Calculated properties

C impurity in Ag at T = 750 K
functional: r²SCAN
free energy of segregation to grain boundaries: -0.161 eV
segregation energy at the deepest site: -0.491 eV
volume added per dissolved atom: 10.594 Å³

Na in Al at 400 K
functional: r²SCAN
free energy of segregation to grain boundaries: -0.861 eV
segregation energy at the deepest site: -0.920 eV
volume added per dissolved atom: 9.486 Å³

Tc impurity in Mo at T = 400 K
functional: r²SCAN
free energy of segregation to grain boundaries: -0.497 eV
segregation energy at the deepest site: -0.749 eV
volume added per dissolved atom: -1.319 Å³

H in Rh at 750 K
functional: r²SCAN
free energy of segregation to grain boundaries: -0.390 eV
segregation energy at the deepest site: -0.447 eV
volume added per dissolved atom: 2.474 Å³

Ba in hcp Co at 600 K
functional: r²SCAN
free energy of segregation to grain boundaries: -1.233 eV
segregation energy at the deepest site: -1.059 eV
volume added per dissolved atom: 17.338 Å³

Ag impurity in W at T = 800 K
functional: r²SCAN
free energy of segregation to grain boundaries: -1.329 eV
segregation energy at the deepest site: -1.715 eV
volume added per dissolved atom: 0.977 Å³

Tl in Cu at 650 K
functional: r²SCAN
free energy of segregation to grain boundaries: -0.710 eV
segregation energy at the deepest site: -1.13 eV
volume added per dissolved atom: 12.2 Å³